{"compound": "LaNiPtSn₂", "space_group": "P4/nmm, No. 129", "method": "r2SCAN", "interband ε2 (0.5 eV)": 45, "interband ε2 (0.75 eV)": 31, "interband ε2 (1 eV)": 23, "interband ε2 (1.25 eV)": 20, "interband ε2 (1.5 eV)": 16, "interband ε2 (2 eV)": 14}
{"compound": "Sr₃AtO₇", "space_group": "Cm, No. 8", "method": "r2SCAN", "volume [Å³/atom]": 16}
{"compound": "Ba₂AlSbO₆", "space_group": "Fm-3m, No. 225", "method": "r2SCAN", "highest polar longitudinal frequency [cm-1]": 675}
{"compound": "BaAg₂MgV₂O₈", "space_group": "P-3, No. 147", "system": "fluorine substitutional on oxygen, Wyckoff position 2d (1/3, 2/3, 0.98)", "method": "HSE06", "transition level above valence band (+1/0) [eV]": 2.46, "transition level below conduction band (+1/0) [eV]": 1.97}
{"compound": "P2₁3 RhSi(110) on an I-42d ZnGeAs₂(110) substrate", "method": "r2SCAN+rVV10", "remark": "this method failed a lab check: work of separation", "work of separation [J/m²]": 1.38}
{"compound": "ZrSnS₃Se", "space_group": "Pmn2₁, No. 31", "system": "two-dimensional crystal, 2 layers thick", "method": "HSE06+D3", "remark": "doubtful", "surface ionization energy [eV]": 6.9}
{"compound": "Sc₁₂Co₆Te", "space_group": "Im-3, No. 204", "method": "r2SCAN", "shear modulus [GPa]": 35, "Young's modulus [GPa]": 90}
{"compound": "Sr₂Cr₂OSe₂F₂", "space_group": "I4/mmm, No. 139", "method": "r2SCAN", "largest spin moment within a sphere [μB]": 2.96, "mean spin splitting in the top 1 eV of filled states [eV]": 0.129, "mean spin splitting in the bottom 1 eV of empty states [eV]": 0.39, "best other order less best altermagnet [meV per magnetic atom]": 0.0}
{"compound": "Y₂FeO₅", "space_group": "Pnma, No. 62", "method": "r2SCAN+U", "mean Bader charge (Y) [e]": 2.26, "mean Bader charge (Fe) [e]": 1.91, "mean Bader charge (O) [e]": -1.29}
{"compound": "K₂Pb₂S₃", "space_group": "C2/m, No. 12", "method": "PBEsol", "mean electronic relative permittivity": 6.265, "long-wavelength refractive index (mean over directions)": 2.503}
{"compound": "BeCa₂O₃", "space_group": "Imm2, No. 44", "method": "r2SCAN", "remark": "doubtful: two programs disagree under PBEsol", "lowest optical phonon at the zone centre (negative if imaginary) [cm⁻¹]": -178.3}
{"compound": "EuTe", "space_group": "Pm-3m, No. 221", "method": "r2SCAN+rVV10", "interband ε2 (0.5 eV)": 10, "interband ε2 (0.75 eV)": 6.5, "interband ε2 (1 eV)": 5.4, "interband ε2 (1.25 eV)": 3.3, "interband ε2 (1.5 eV)": 1.8, "interband ε2 (2 eV)": 3.3}
{"compound": "Cs2BaTe2", "space_group": "Ibam", "method": "PBEsol", "hole mass (harmonic mean over directions) [m_e]": 0.960}
{"compound": "CsO₃", "space_group": "P2₁/c, No. 14", "method": "r2SCAN", "bulk modulus [GPa]": 16}
{"compound": "Pm-3m ErMg(100) on Pnma LaRhO3(100)", "method": "r2SCAN+rVV10", "shortest distance across [Å]": 2.11, "interface dipole [eV]": -1.37}
{"compound": "YScZn4", "space_group": "P6/mmm", "method": "r2SCAN", "states at the Fermi level [per eV per atom]": 0.48}